DFT results

formula, space group, theory, result
V3Ir, Fm-3m, PBEsol+DMFT, electronic specific-heat coefficient γ 8.336 mJ/(mol K²)
Y3RuAu2, P4/mmm, PBEsol+DMFT, electronic specific-heat coefficient γ 9.090 mJ/(mol K²)
Ga2GeSb, I-42d, r2SCAN+rVV10, convex hull distance ΔE_hull 92 meV per atom; cohesive energy (E_coh) 3.24 eV atom⁻¹; density of states at the Fermi energy 0.48 per eV per atom; band value of the electronic specific heat coefficient 4.52 mJ/(mol K²); density ρ 5.45 g/cm³; heat of formation with spin-orbit effects included -0.014 eV atom⁻¹
Sc3NiGa3Sn2, P-62m, r²SCAN, convex hull distance ΔE_hull 79 meV per atom; cohesive energy (E_coh) 4.10 eV atom⁻¹; density of states at the Fermi energy 0.59 per eV per atom; band value of the electronic specific heat coefficient 12.42 mJ/(mol K²); density ρ 6.18 g/cm³; heat of formation with spin-orbit effects included -0.573 eV atom⁻¹